[r2SCAN meta-GGA] Nb5N2 [P-1]: formation energy from the elements = -0.89 eV/atom
[mBEEF] Pt2S3Se5Ti2 [Pm, #6] (remark: doubtful: it includes the strain energy of another functional's geometry): formation energy from the elements = -0.79 eV/atom